First-principles data

| Compound | Space group | System | Functional | Result |
|---|---|---|---|---|
| C₁₂H₁₈Au₂CuN₆ | P2₁, monoclinic | - | r²SCAN+rVV10 | m_h* (∥ b) 36 m₀ |
| B₂Ba₂MgS₆ | R3̄m, rhombohedral | - | r2SCAN | electron effective mass m* 0.45 m₀ |
| CaMg₃O₁₂Si₄ | C2, monoclinic | at 300 kelvin | r2SCAN | cubic anharmonic force as a percentage of the harmonic force at classical thermal displacements 13; % of heat-carrying phonon scattering from 4ph processes 6; tunnelling contribution as a percentage of thermal conductivity 10 |
| Al₃Rh₄Zr | R3̄m, rhombohedral | - | r2SCAN | mean Bader atomic volume of zirconium 11.8 Å^3; mean Bader atomic volume of rhodium 21.3 Å^3; mean Bader atomic volume of aluminum 6.1 Å^3 |
| AgAlO₈S₂ | C2/m, monoclinic | - | r2SCAN | mean Bader atomic volume of silver 19.6 Å^3; mean Bader atomic volume of aluminum 3.2 Å^3; mean Bader atomic volume of sulfur 3.4 Å^3; mean Bader atomic volume of oxygen 14.2 Å^3 |
| delafossite CuFeO2 | R-3m | (01-12) surface, ending in O over CuFe | r²SCAN+U | m_loc of the uppermost Fe sites 3.83 Bohr magnetons |
| C2/m In2Si2O7(110) on I-4 InPS4(100) | - | - | r²SCAN+rVV10 with HSE06 band edges | valence band offset E_v(In₂Si₂O₇) − E_v(InPS₄) -1.26 eV; conduction band offset E_c(In₂Si₂O₇) − E_c(InPS₄) 0.0551 eV |
| hP16-WB3 | P63/mmc | - | r2SCAN | mean atomic volume 9.2 A^3/atom |
| InPt₆Sb | P4/mmm, tetragonal | - | HSE06 | computed bandgap energy 0.00 eV |
| CrRb₃Te₄ | I4̄3m, cubic | -1% isotropic strain within the (001) plane | SOGGA | mean atomic volume 38.2 A^3/atom |
| Al₂Ba₂Pd | R3̄m, rhombohedral | - | r2SCAN | maximum ρλ over the transport axes 50.4 ×10⁻¹⁶ Ω m² |
| GdLiO₂ | Pnma, orthorhombic | 155Gd Mössbauer spectrum | r2SCAN | gadolinium isomer shift δ_IS (rel. to source in SmPd₃ matrix) 0.47 mm/s; quadrupole coupling eQV_zz at the Gd site 3.32 mm/s; V_zz(Gd) 7.54 ×10²¹ V/m²; asymmetry parameter of the electric field gradient at Gd 0.70 |
| AuGeInS₃ | Cmcm, orthorhombic | - | r²SCAN shifted to the HSE06 gap | RI at 589 nm (along a) 3.59; refractive index along the b axis at 589 nm 3.84; refractive index along the c axis at 589 nm 4.18 |
| LiPtScSi | F4̄3m, cubic | +1% isotropic strain within the (001) plane | HSE06 | computed bandgap energy 1.58 eV |
| lanthanum niobate (LaNbO₄) | I4₁/a, tetragonal | - | r2SCAN | max. phonon frequency 822 cm-1; highest zone-center longitudinal optical phonon frequency 822 cm-1; average phonon wavenumber 338 cm-1; Debye temperature from the first moment of the phonon density of states 649 K; max. phononic bandgap width 151 cm-1; zero-point vibrational energy 63.0 meV atom⁻¹ |
| AlP₃Sr₃ | Cmce, orthorhombic | - | r²SCAN+rVV10 | mass per unit volume 3.43 g/cm³; E_hull (compound itself excluded from the hull) -42 meV atom⁻¹; cohesive energy 4.15 eV/atom |
| layered lithium chromium oxide | - | - | Meep, on r²SCAN+U with the gap of HSE06 | wire-grid PER at 193 nm 9.1 dB; wire grid polarizer transmission (193 nm) 54 % |
| Al₃La₂Mg(101̄4) surface | R3̄m, rhombohedral | - | r²SCAN+rVV10 | surface energy per unit area 1.30 J m-2 |
| pseudo-scheelite cesium perrhenate | - | - | HSE06 | computed bandgap energy 6.02 eV |
| ZrSnS3Se | P3m1 | - | rVV10 | lowest zone-centre optic mode frequency (negative when imaginary) 25.21 cm-1 |
| CrNp₂S₆ | P2₁/c, monoclinic | - | r2SCAN | E_f -1.47 eV/atom |
| Ni₂PZn | Pnma, orthorhombic | - | r2SCAN | average interband ε₂ between 800 and 2500 nm 33 |
| C9H9NO3 | P-1 | - | r²SCAN+rVV10 | V_zz(N) -2.47 ×10²¹ V/m²; asymmetry parameter of the electric field gradient at N 0.44; magnitude of C_Q(N) 1.22 MHz; highest nuclear quadrupole resonance frequency of nitrogen 1.05 MHz |
| Ag2ZnF8 | P21/c | - | r2SCAN | E_hull 0.0 meV atom⁻¹; cohesive energy 2.86 eV/atom; mass per unit volume 4.88 g/cm³ |
| AgHg₂InS₄ | I4̄2m, tetragonal | - | GW (G0W0 from HSE06) | quasiparticle weight at the valence band maximum 0.76; Z(CBM) 0.79 |
| Br₈NbRb₃ | P6₃mc, hexagonal | - | r²SCAN+rVV10 | mean atomic volume 34.2 A^3/atom |
| calcium fluoroberyllate (CaBeF₄) | I4₁/amd, tetragonal | - | r2SCAN | mean Bader atomic volume of calcium 11.1 Å^3; mean Bader atomic volume of beryllium 1.3 Å^3; mean Bader atomic volume of fluorine 14.9 Å^3 |
| BiGaMg₂O₆ | R3, rhombohedral | - | r2SCAN | bulk modulus divided by modulus of rigidity 1.91; longitudinal wave speed c_L 6.58 km s⁻¹; S-wave velocity V_S 3.65 km s⁻¹; average elastic wave velocity v_m 4.07 km s⁻¹; Debye temperature θ_D 546 K; minimal lattice thermal conductivity (k_min) 1.6 W m-1 K-1 |
| sulfur (S) | Pa3̄, cubic | (413)-oriented surface | r²SCAN+D4 | surface energy per unit area 0.14 J m-2 |
| double perovskite La₂LiO₆Sb | - | - | r2SCAN | E_hull 0.0 meV atom⁻¹; cohesive energy 5.77 eV/atom; mass per unit volume 6.48 g/cm³; E_form (SOC) -2.862 eV/atom |
| CO₈Rb₃V | Cm, monoclinic | - | r2SCAN | bulk modulus divided by modulus of rigidity 2.42; longitudinal wave speed c_L 3.60 km s⁻¹; S-wave velocity V_S 1.86 km s⁻¹; average elastic wave velocity v_m 2.08 km s⁻¹; Debye temperature θ_D 243 K; minimal lattice thermal conductivity (k_min) 0.63 W m-1 K-1 |
| Bi₅CsTi₃ | P6/mmm, hexagonal | - | LAK | E_f -0.28 eV/atom |